Simulation summary

r2SCAN predicts that La4Ag3Au (P4/mmm) has a L* (CIELAB colour) of 80, a CIELAB a* of -10, a b* of 10 and a colour coordinate C* (CIELAB) of 14. r2SCAN gives LaSc2Ag2Sn2 (R-3m) a L* (CIELAB colour) of 75, a CIELAB a* of 1, a b* of 2 and a colour coordinate C* (CIELAB) of 3.